rMS-RPBEl run on Mn3N (space group P6322) (remark: not the ground state) finished: cell volume (8 atoms) = 90.53 Å³, volume per atom = 11.32 Å³
GGA-PBE run on CdAlTlTe4 (space group I-4) finished: cell volume = 495.1 Å³, number of atoms in the cell = 14
MACE-MPA-0 (machine-learned potential) run on ScNiCr2O6 (space group R3) (remark: not the ground state) finished: cell volume (hexagonal axes, Z = 3) = 313.0 Å³, volume per atom = 10.43 Å³
MS2 run on CaPb2Se3 (space group I4/mmm) finished: cell volume (Z = 2) = 334.7 Å³
r²SCAN run on NiPtBr6 (space group R-3) (remark: not the ground state) finished: cell volume (hexagonal axes, 24 atoms) = 597.6 Å³
GGA-PBEsol run on Ti4Ru2NiPtBi4 (space group I-4) finished: cell volume = 471.2 Å³, number of atoms in the cell = 24
r²SCAN run on CaCoOS (space group Cmc21) finished: cell volume (16 atoms) = 266.0 Å³
r2SCAN+D3(BJ)+SOC run on Ca2Pd6Sn (space group P-3m1) finished: cell volume = 167.2 Å³, number of atoms in the cell = 9, volume per atom = 18.57 Å³
r²SCAN run on Pb4Sn2TaAsO13 (space group P21) finished: cell volume (Z = 2) = 575.4 Å³, volume per atom = 13.70 Å³
r2SCAN+rVV10 run on ordered InI0.75Br0.25 (space group P2/c) finished: cell volume (16 atoms) = 576.0 Å³
r2SCAN+rVV10 run on Rb2PbSnPo4 (space group I-42m) finished: cell volume = 634.7 Å³, number of atoms in the cell = 16, volume per atom = 39.67 Å³
HSE06 run on AlGa2BSb3As (space group Pm) finished: cell volume = 195.5 Å³, number of atoms in the cell = 8